h-BN-type ZnO (P6₃/mmc) was studied in r2SCAN, where its unit cell volume equals 45.28 Å³, its number of formula units Z equals 2 and its volume per atom equals 11.32 Å³.
Within r2SCAN, Ti₂SnSb₃ (Fmm2) is found to have a unit cell volume of 520.8 Å³ and a number of atoms in the cell of 24.
PdCu₂Sn (P6̄m2) was studied in PET-OMat-S (machine-learned potential), where its unit cell volume equals 68.89 Å³ and its number of atoms in the cell equals 4.
K₄Hg₂I₃Br₅ (P1) was studied in r2SCAN+rVV10, where its unit cell volume (14 atoms) equals 515.9 Å³.